Computed values

| formula | symmetry | functional | volume dependence of the magnetic moment, ∂ln m/∂ln V | bulk modulus [GPa] |
|---|---|---|---|---|
| NbMnB3 | Cmcm | r2SCAN | 1.74 | 258 |
| SrIn(PO4)2 | C2/m | r2SCAN | 0.12 | 53.2 |